DFT results

Crystal; Symmetry; System; Theory; Remark; Total magnetic moment per atom [μB/atom]; measured
(11-20) KGeVCl6 surface; P312; film thickness 9.8 Å; HSE06; -; 0.2; -
Fe2Pd9Bi; I4/mmm; at 7.5 gigapascals; r2SCAN; not the ground state; 0.8; -
Cr4InTe8; F-43m; spins parallel; HSE12s; -; 0.9; -
Sc2Co5GaSi2; P4/mbm; -; r2SCAN; -; 0.0; -
FeB; Cmcm; -; r2SCAN; -; 1.0; FeB (Pnma): saturation moment per atom 0.56 μB (extrapolated to 0 K)
TiV9O25; P-1; -; HSE06; the magnetic order is undecided; 0.0; -
GaNi3; R-3m; -; TM; -; 0.2; "GaNi3 (Pm-3m): saturation moment per atom 0.029 μB (doped with 0.1 at.% Fe; printed per Fe atom, magnetization)"
CrCoAl12; Amm2; -; r2SCAN; -; 0.0; -
La2Co3RuGe4; P-4m2; -; r2SCAN; -; 0.0; -
Mn2Fe3Al3; Immm; -; r2SCAN; -; 1.7; -
Fe5Sn; P-3m1; -4.5% biaxial strain in (0001), no Poisson relaxation; v2-sregTM; -; 1.8; -
Ni5Cu7; P3m1; ε_biax = +1.2% in the (0001) plane; vdW-DF2; -; 0.0; -